- sodium thallium magnesium bromide (NaTlMgBr4) (P21/m): r²SCAN+rVV10 nearest neighbours (Mg–Br) 2.46 Å, nearest neighbours (Na–Br) 2.93 Å, nearest neighbours (Tl–Br) 3.20 Å
- cesium platinum uranium telluride (CsPtUTe3) (Cmcm): r²SCAN+rVV10 nearest neighbours (Pt–Te) 2.64 Å, nearest neighbours (U–Te) 3.00 Å, nearest neighbours (Cs–Te) 3.75 Å
- calcium yttrium titanium oxide (Ca3YTi4O12) (Pm): r²SCAN+U nearest neighbours (Ti–O) 1.95 Å, nearest neighbours (Y–O) 2.27 Å, nearest neighbours (Ca–O) 2.32 Å
- strontium uranium hafnium nitride (Sr2UHfN4) (P2/m): DFT-r2SCAN nearest neighbours (Hf–N) 2.24 Å, nearest neighbours (U–N) 2.30 Å, nearest neighbours (Sr–N) 2.66 Å
- intermetallic Ti2Pt9Sn (P4/mmm): DFT-r2SCAN nearest neighbours (Ti–Pt) 2.73 Å, nearest neighbours (Pt–Pt) 2.75 Å, nearest neighbours (Pt–Sn) 2.79 Å
- Cs5AgBr4 (I4/mmm): r²SCAN+rVV10 nearest neighbours (Cs–Br) 3.60 Å, nearest neighbours (Cs–Ag) 3.63 Å
- barium copper sulfide (BaCu2S2) (Fddd): DFT-r2SCAN nearest neighbours (Cu–S) 2.35 Å, nearest neighbours (Ba–S) 3.17 Å
- calcium scandium plutonium oxide (Ca2ScPuO6) (P21/c): DFT-r2SCAN nearest neighbours (Sc–O) 2.11 Å, nearest neighbours (Pu–O) 2.12 Å, nearest neighbours (Ca–O) 2.33 Å
- Cd3Se2S (Cc): r²SCAN+rVV10 nearest neighbours (Cd–S) 2.54 Å, nearest neighbours (Cd–Se) 2.63 Å
- PdAg (Pmmn): DFT-r2SCAN nearest neighbours (Pd–Ag) 2.78 Å
- Eu3P3N7 (P2/c): DFT-r2SCAN nearest neighbours (P–N) 1.59 Å, nearest neighbours (Eu–N) 2.46 Å
- LaMg4Co (Pmma): DFT-r2SCAN nearest neighbours (La–Co) 2.24 Å, nearest neighbours (Mg–Co) 2.70 Å, nearest neighbours (Mg–Mg) 2.86 Å
- C36H28Fe3N10S2 (P-1): r²SCAN+rVV10 nearest neighbours (C–H) 1.08 Å, nearest neighbours (C–N) 1.18 Å, nearest neighbours (N–N) 1.31 Å, nearest neighbours (C–S) 1.62 Å, nearest neighbours (Fe–N) 1.92 Å, nearest neighbours (Fe–C) 2.01 Å
- scandium hafnium phosphide (Sc5HfP6) (C2/m): DFT-r2SCAN nearest neighbours (Hf–P) 2.63 Å, nearest neighbours (Sc–P) 2.65 Å
- C14H11ClN2O (P-1): r²SCAN+rVV10 nearest neighbours (C–Cl) 1.74 Å
- sodium iron oxide (Na3FeO3) (Cc): r²SCAN+U nearest neighbours (Fe–O) 1.85 Å, nearest neighbours (Na–O) 2.22 Å
- AgCuSb2Se4 (C2): r²SCAN+rVV10 nearest neighbours (Cu–Se) 2.43 Å, nearest neighbours (Ag–Se) 2.62 Å, nearest neighbours (Sb–Se) 2.64 Å
- intermetallic ScCoSn (Pnma): DFT-r2SCAN nearest neighbours (Co–Sn) 2.56 Å, nearest neighbours (Sc–Co) 2.72 Å
- Pd3Ag6Au2 (P-1): DFT-r2SCAN nearest neighbours (Pd–Ag) 2.82 Å, nearest neighbours (Pd–Au) 2.82 Å, nearest neighbours (Ag–Ag) 2.84 Å
- intermetallic Ir6ZnGa5 (Immm): DFT-r2SCAN nearest neighbours (Ir–Ga) 2.59 Å, nearest neighbours (Ir–Zn) 2.63 Å
- intermetallic RhAl7 (Fm-3m): DFT-r2SCAN nearest neighbours (Al–Al) 2.77 Å, nearest neighbours (Rh–Al) 2.77 Å
- intermetallic Au7GaBi2 (P-4m2): DFT-r2SCAN nearest neighbours (Au–Au) 2.75 Å, nearest neighbours (Au–Ga) 2.75 Å, nearest neighbours (Au–Bi) 3.07 Å
- cobalt fluoride (CoF3) (I4/mcm): r²SCAN+U nearest neighbours (Co–F) 1.84 Å
- YZnIn (P63mc): DFT-r2SCAN nearest neighbours (Zn–In) 2.74 Å, nearest neighbours (Y–Zn) 3.02 Å
- intermetallic BaSrAuAl (R3m): r²SCAN+rVV10 nearest neighbours (Au–Al) 2.61 Å, nearest neighbours (Sr–Au) 3.32 Å, nearest neighbours (Ba–Al) 3.47 Å
- K2Pt(CO3)2 (C2/m): DFT-r2SCAN nearest neighbours (C–O) 1.24 Å, nearest neighbours (Pt–O) 2.03 Å, nearest neighbours (K–O) 2.72 Å
- intermetallic La6Co13In (I4/mcm): DFT-r2SCAN nearest neighbours (Co–Co) 2.36 Å, nearest neighbours (La–Co) 3.05 Å, nearest neighbours (La–In) 3.41 Å
- cesium sodium iridium oxide (Cs3NaIrO4) (C2/c): DFT-r2SCAN nearest neighbours (Ir–O) 1.92 Å, nearest neighbours (Na–O) 2.27 Å, nearest neighbours (Cs–O) 2.97 Å
- intermetallic MoMnNi2 (I4/mmm): DFT-r2SCAN nearest neighbours (Mo–Mn) 2.56 Å, nearest neighbours (Ni–Ni) 2.56 Å
- Cd3PtO2(BO3)2 (C2/m): DFT-r2SCAN nearest neighbours (B–O) 1.35 Å, nearest neighbours (Pt–O) 2.01 Å, nearest neighbours (Cd–O) 2.24 Å
- lanthanum nickel phosphide (La6Ni6P17) (I-43m): DFT-r2SCAN nearest neighbours (Ni–P) 2.21 Å, nearest neighbours (P–P) 2.23 Å, nearest neighbours (La–P) 2.95 Å
- barium silver aluminum germanide (BaAgAlGe2) (I-4m2): DFT-r2SCAN nearest neighbours (Ge–Ge) 2.61 Å, nearest neighbours (Ag–Ge) 2.69 Å, nearest neighbours (Al–Ge) 2.69 Å, nearest neighbours (Ba–Ge) 3.48 Å